DFT results

Calculations on Cu2SnPS4F in Cmc21, no. 36 with r²SCAN+rVV10 yield a unit-cell volume of 1297 Å³ and a number of formula units Z of 8.